First-principles data

Formula, Symmetry, Theory, Remark, Net moment per formula unit [μB]
Al4Si, I4/m, DFT-r2SCAN, -, 0.00
Cu2NiCo, P4/mmm, DFT-PBEsol, another spin order may be lower, 2.20
Cl4HgMn, R-3m, r²SCAN+rVV10, the magnetic order is undecided, 5.00
CaMgO10V4, Amm2, Hartree-Fock, another spin order may be lower, 4.0
Sc4AsSe2, Cmcm, DFT-r2SCAN, -, 0.00
Ti9Pt2C8, R-3m, DFT-r2SCAN, -, 0.00
Sr2Y5As5, I4/mmm, DFT-r2SCAN, -, 0.55
Ag5Li7S6, P1, r²SCAN+rVV10, -, 0.00
Si6TaTi2, C222, DFT-r2SCAN, -, 0.00
Fe3Cu5, C2/m, DFT-r2SCAN, the magnetic order is undecided, 0.00
RbSnF3, P31c, DFT-PBEsol, -, 0.00
Ga2PdTe5Zn, Pnc2, r²SCAN+rVV10, -, 0.00